First-principles data

[DFT (r2SCAN)] Ba3AlHO4 (space group #62): electric field gradient V_zz at Al = -1.19 ×10²¹ V/m², asymmetry parameter η of the Al EFG tensor = 0.17, unsigned quadrupole coupling constant (QCC) of Al = 4.22 MHz, highest Al NQR frequency = 1.26 MHz, electric field gradient V_zz at H = -0.037 ×10²¹ V/m², asymmetry parameter η of the H EFG tensor = 0.19
[hybrid DFT (HSE06)] TlPHS3 (space group C2/m): calculated minimum direct energy gap = 3.25 eV, calculated E_g^SOC = 3.02 eV, calculated minimum direct band gap with spin-orbit coupling = 3.23 eV
[DFT (r2SCAN)] Ca4Ta6O19 (space group I23): G-modulus = 33.1 GPa, modulus of elasticity = 89.7 GPa, Poisson coefficient = 0.35, crystal density = 6.49 g/cm^3, incompressibility K = 103 GPa, universal elastic anisotropy index = 3.4
[HSE06 + SOC] K2La2Ti3O10 (space group #139), electrons: Seebeck coefficient α for a doping density of 1e+18/cm³ at 300 K = -464 uV/K, Seebeck coefficient α for a doping density of 1e+19/cm³ at 300 K = -266 uV/K, Seebeck coefficient α for a doping density of 1e+20/cm³ at 300 K = -79 uV/K
[r2SCANh] Sc2AlGaN4 (space group #6), 1/1 superlattice: onset of the high-absorption region (α ≥ 10/μm) = 4.795 eV, spectral reflectance at 589 nm = 17.86 %, RI at 589 nm = 2.464, extinction coefficient k at 589 nm = 0.000, RI at 193 nm = 3.218, extinction coefficient k at 193 nm = 1.783
[r2SCAN+rVV10] amorphous silicon yttrium oxynitride (Y/(Si+Y) = 0.37, N/(N+O) = 0.32) (remark: a learned potential made the glass): mass per unit volume = 3.781 g/cm^3, modulus of elasticity = 117.298 GPa, mean cation coordination number = 4.897, mean bond length = 2.004 Å, formation energy = -2.672 eV/atom
[hybrid DFT (HSE06)] Hf6ZnBi2 (space group #189): electronic DOS in a window of about ±0.2 eV centered on the Fermi energy = 0.344 states/eV per atom
[SevenNet-l3i5 (machine-learned potential)] Mg3Zn4Te7 (space group #8): lowest ω_opt(Γ) (< 0 if imaginary) = 37.40 cm-1